Calculated properties

1. Sc2SiBSe (11-23) (No. 187): DFT (r2SCAN) surface energy 1.4 J/m2